We ran r²SCAN on ScBeSi in P63/mmc and found that its average volume per atom is 15.1 Å^3/atom.
We ran LDA on orthorhombic SnGe<sub>3</sub>Se<sub>3</sub>Te in Amm2 (+2% biaxial strain in the (100) plane) and found that its strain energy is 5.827 meV/atom and its half-trace of the in-plane stress tensor (compression negative) is 1.939 GPa.
When monoclinic Ca<sub>2</sub>Ga<sub>3</sub>Sn in Cm is calculated with r²SCAN, the density of states at the Fermi energy including spin-orbit interaction is 0.37 per eV per atom.
When monoclinic Ca<sub>2</sub>CrNbO<sub>6</sub> in P2<sub>1</sub>/c (start: r²SCAN) is calculated with spin-polarised G₀W₀@r²SCAN (with r²SCAN+U's spin-orbit coupling added), the r2SCAN+G0W0 band gap with SOC is 2.99 eV, the exchange splitting of the conduction band edge from G0W0 on top of r2SCAN including spin-orbit coupling is 0.00 eV and the spin-orbit-corrected offset of the lowest empty d level above E<sub>C</sub> in single-shot GW starting from r2SCAN is 0.00 eV.
When Pb on Bi's site in kyawthuite (BiSbO4) in C2/c is calculated with r²SCAN with HSE06 band edges, the zero-phonon line energy E<sub>ZPL</sub> for capture of an electron by the defect with charge 0 is 2.93 eV, the relaxation energy for electron capture in charge state 0 is 0.65 eV, the mean phonon energy ħω for electron capture at q = 0 is 57 meV, the lower limit of the Huang-Rhys parameter for electron capture at q = 0 is 11.3 and the emission peak energy for radiative electron capture in charge state 0 is 2.29 eV.
We ran r²SCAN+rVV10 with HSE06 band edges on orthorhombic SrCaSi(001) deposited on rhombohedral GaF<sub>3</sub>(0001) and found that its VBM of SrCaSi relative to GaF<sub>3</sub> is 7.33 eV and its CBM of SrCaSi relative to GaF<sub>3</sub> is 0.41 eV.
We ran HSE06 on orthorhombic Y<sub>2</sub>ScNiCu<sub>2</sub>Al<sub>3</sub> in Amm2 and found that its D(E) averaged from about 0.4 eV below to about 0.4 eV above E<sub>F</sub> is 0.555 states/eV per atom.
When monoclinic Ba<sub>4</sub>RhAg in C2/c is calculated with r²SCAN+rVV10, the Ba 5d partial density of states at the Fermi level per eV per Ba atom is 0.41, the Rh 4d partial density of states at the Fermi level per eV per Rh atom is 0.11 and the Ag 4d partial density of states at the Fermi level per eV per Ag atom is 0.012.
When the (100) surface plane of monoclinic silver indium diphosphate in P2<sub>1</sub>/c (terminated by O over O and P, from the bulk band edges) is calculated with HSE06, the surface ionization potential is 8.35 eV.
When fluorite-type barium chloride is calculated with r²SCAN+rVV10 (remark: without LO-TO splitting), the highest Γ-point phonon frequency is 170 cm⁻¹.
We ran r²SCAN on La3Mg7Ga4 in C2/m and found that its work of adhesion at the interface with Mg(0001) calculated with the r2SCAN functional is 1.20 J/m2 and its ratio of work of adhesion to work of cohesion for the interface with Mg(0001) (DFT-r2SCAN) is 0.981.
We ran HSE06 on GdAgS2 in I41md and found that its reciprocal of the direction-averaged inverse hole effective mass is 0.508 m₀ and its largest single-site spin moment (m<sub>max</sub>) is 6.965 μ_B.